r2SCAN+rVV10 run on C3H7CdNO6 (space group Pna2_1, #33) finished: me* = 16.00 m_e